Simulation summary

Crystal & Symmetry & Functional & ΔE$_f$ [eV per atom] \\
\hline
Cu2ZnBSe3Cl & Pmn21 & HSE06 & -0.5 \\